DFT results

1. Cs3Sr2PaO6 in C2/m: DFT-HSE06 theoretical least direct gap 4.27 eV, theoretical band gap with spin-orbit coupling 3.97 eV, theoretical least direct gap with spin-orbit coupling 3.99 eV
2. LiNbRhTl in F4̄3m: DFT-r2SCAN volume 16.1 Å³ per atom
3. Sc2O2S in P63/mmc, interstitial S: DD-RSH-CAM transition level above valence band (+2/+1) 0.84 eV, transition level below conduction band (+2/+1) 2.96 eV, transition level above valence band (+1/0) 1.06 eV, transition level below conduction band (+1/0) 2.75 eV
4. Hg₂GeO₄ in Fddd: DFT-r2SCAN electrons per atom (filled shells, O 2p) 5.1, band centre from the valence band top (filled shells, O 2p) -2.49 eV